crystal	symmetry	case	method	remark	result
ZnIr2Mg3Si2	P3m1, trigonal	-	PET-OMat-S (machine-learned potential)	without LO-TO splitting	highest optical phonon frequency at Γ 364 1/cm
Ni5MnO10B2	Pmc21, orthorhombic	-	HSE06 hybrid DFT	-	theoretical bandgap Eg for a single spin orientation 3.76 eV
amorphous (In2O3)0.65(Ga2O3)0.35	-	-	r²SCAN+rVV10	a learned potential made the glass; this method failed its lab check; its conductivities tend to be low	100 K thermal conductivity by the Allen-Feldman (AF) method 0.447 W/mK; 150 K thermal conductivity by the Allen-Feldman (AF) method 0.584 W/mK; 200 K thermal conductivity by the Allen-Feldman (AF) method 0.677 W/mK; 250 K thermal conductivity by the Allen-Feldman (AF) method 0.741 W/mK; 400 K thermal conductivity by the Allen-Feldman (AF) method 0.839 W/mK; 500 K thermal conductivity by the Allen-Feldman (AF) method 0.868 W/mK
ferric selenite (Fe2(SeO3)3)	P63/m, hexagonal	evaluated at temperature T = 300 K	r²SCAN+U	-	median phonon MFP for thermal transport 34 nm; median vg of heat-carrying phonons 2.3 km s⁻¹; τ_median of heat-conducting phonons 12 ps
Cd4SiS6	Cc, monoclinic	-	r2SCAN meta-GGA	-	pressure coefficient of the band gap dE_g/dP 43.0 meV/GPa; theoretical volume deformation potential of the band gap aV -1.81 eV; theoretical hydrostatic deformation potential of the lowest direct gap (dE/d ln V) -1.81 eV; bulk modulus 42.0 GPa
BiAlTe3	P21/m	-	r²SCAN+rVV10 shifted to the HSE06 gap	-	theoretical absorption onset relative to the band gap 0.65 eV; photon energy at which the direct absorption coefficient reaches 10 μm⁻¹ 1.87 eV; absorption coefficient at 589 nm from direct transitions 21 per μm; photovoltaic efficiency limit of a 0.5 μm film from direct optical transitions 12.1 %
Ga4RhIr2	I4/mmm, tetragonal	Ag_Rh, 1 out of 4	r2SCAN meta-GGA	-	DOS near EF (about ±0.4 eV) 0.404 states/eV per atom
PrAg2Ge2	I4/mmm	-	r2SCAN meta-GGA	-	ΔHf -0.47 eV atom⁻¹
LiSr2Fe2N3	C2/c	-	r2SCAN meta-GGA	-	pressure coefficient of the band gap dE_g/dP -11.2 meV/GPa; theoretical volume deformation potential of the band gap aV 0.87 eV; theoretical hydrostatic deformation potential of the lowest direct gap (dE/d ln V) 0.69 eV; log-log slope of magnetic moment versus volume 0.69; bulk modulus 77.6 GPa
SnV3O9	Cc	-	r²SCAN+U	-	Curie temp. 9.2 K; molecular-field ordering temperature 14 K; Weiss temperature θW 14 K; bandwidth of the spin-wave dispersion 13 meV; stiffness constant D in the magnon dispersion E = Dq² 36 meV Å²; exchange constant A 0.07 pJ/m
gallium trifluoride (GaF3)	R-3c, rhombohedral	-	r2SCAN meta-GGA	-	total magnetic moment per atom 0.00 μ_B/atom
Ag2CdSnS4	Pm	-	r²SCAN+rVV10	-	phonon free energy at 50 K 29 meV per atom; phonon free energy at 100 K 22 meV per atom; phonon free energy at 200 K -4 meV per atom; phonon free energy at 298 K -41 meV per atom; phonon free energy at 600 K -195 meV per atom; phonon free energy at 1000 K -458 meV per atom